DFT results

r2SCAN predicts that YRuIn$_4$ intermetallic in #51 has a formation energy relative to the convex hull of 32 meV per atom, an atomisation energy per atom of 3.72 eV per atom, a DOS at E$_F$ of 0.31 per eV per atom, a bare linear specific-heat coefficient γ$_b$ of 4.38 mJ/(mol K²) and a density of 7.97 g/cm³.

Experiment gives Ni3C (trigonal, R-3c) a density of 7.957 g/cm³. r2SCAN gives nickel carbide (Ni$_3$C) in #182 a formation energy relative to the convex hull of 78 meV per atom, an atomisation energy per atom of 5.32 eV per atom, a DOS at E$_F$ of 0.59 per eV per atom, a bare linear specific-heat coefficient γ$_b$ of 5.60 mJ/(mol K²) and a density of 8.17 g/cm³.

r2SCAN predicts that barium palladium platinum silicide (BaPdPt$_2$Si$_2$) in #164 has a formation energy relative to the convex hull of 71 meV per atom, an atomisation energy per atom of 5.34 eV per atom, a DOS at E$_F$ of 0.46 per eV per atom, a bare linear specific-heat coefficient γ$_b$ of 6.48 mJ/(mol K²), a density of 9.70 g/cm³ and a formation enthalpy with spin-orbit coupling of -0.851 eV per atom.

r2SCAN predicts that Nb$_5$Rh$_6$Au intermetallic in #71 has a formation energy relative to the convex hull of 30 meV per atom, an atomisation energy per atom of 6.11 eV per atom, a DOS at E$_F$ of 0.69 per eV per atom, a bare linear specific-heat coefficient γ$_b$ of 19.4 mJ/(mol K²), a density of 11.37 g/cm³ and a formation enthalpy with spin-orbit coupling of -0.428 eV per atom.

r2SCAN gives La$_2$Ru intermetallic in #62 a formation energy relative to the convex hull of 0.0 meV per atom, an atomisation energy per atom of 5.04 eV per atom, a DOS at E$_F$ of 0.61 per eV per atom, a bare linear specific-heat coefficient γ$_b$ of 4.29 mJ/(mol K²) and a density of 7.51 g/cm³.

r2SCAN predicts that CrNi9Ge2 in P4/mmm has a formation energy relative to the convex hull of 18 meV per atom, an atomisation energy per atom of 4.57 eV per atom, a DOS at E$_F$ of 0.64 per eV per atom, a bare linear specific-heat coefficient γ$_b$ of 18.2 mJ/(mol K²) and a density of 9.14 g/cm³.

r2SCAN predicts that yttrium iron antimonide (Y$_4$FeSb) in #15 has a formation energy relative to the convex hull of 104 meV per atom, an atomisation energy per atom of 4.34 eV per atom, a DOS at E$_F$ of 0.51 per eV per atom, a bare linear specific-heat coefficient γ$_b$ of 7.20 mJ/(mol K²), a density of 5.34 g/cm³ and a formation enthalpy with spin-orbit coupling of -0.393 eV per atom.

r2SCAN+rVV10 gives Br$_7$ISc$_3$ in #8 a formation energy relative to the convex hull of 18 meV per atom, an atomisation energy per atom of 4.05 eV per atom, a DOS at E$_F$ of 0.40 per eV per atom, a bare linear specific-heat coefficient γ$_b$ of 10.3 mJ/(mol K²), a density of 4.12 g/cm³ and a formation enthalpy with spin-orbit coupling of -1.820 eV per atom.

r2SCAN gives yttrium platinum copper silicide (YPt$_2$CuSi$_2$) in #164 a formation energy relative to the convex hull of 81 meV per atom, an atomisation energy per atom of 5.68 eV per atom, a DOS at E$_F$ of 0.46 per eV per atom, a bare linear specific-heat coefficient γ$_b$ of 6.42 mJ/(mol K²), a density of 10.01 g/cm³ and a formation enthalpy with spin-orbit coupling of -0.881 eV per atom.

r2SCAN gives BaCaZn$_2$Sn$_2$ intermetallic in #164 a formation energy relative to the convex hull of 5 meV per atom, an atomisation energy per atom of 2.87 eV per atom, a DOS at E$_F$ of 0.10 per eV per atom, a bare linear specific-heat coefficient γ$_b$ of 1.38 mJ/(mol K²), a density of 5.41 g/cm³ and a formation enthalpy with spin-orbit coupling of -0.609 eV per atom.

r2SCAN gives MgPd8Te2 in C2/m a formation energy relative to the convex hull of 25 meV per atom, an atomisation energy per atom of 3.92 eV per atom, a DOS at E$_F$ of 0.39 per eV per atom, a bare linear specific-heat coefficient γ$_b$ of 10.0 mJ/(mol K²), a density of 10.09 g/cm³ and a formation enthalpy with spin-orbit coupling of -0.362 eV per atom.

r2SCAN predicts that F$_{12}$Na$_6$Sb in #148 has a formation energy relative to the convex hull of 70 meV per atom, an atomisation energy per atom of 3.66 eV per atom, a DOS at E$_F$ of 0.74 per eV per atom, a bare linear specific-heat coefficient γ$_b$ of 33.1 mJ/(mol K²), a density of 2.97 g/cm³ and a formation enthalpy with spin-orbit coupling of -2.633 eV per atom.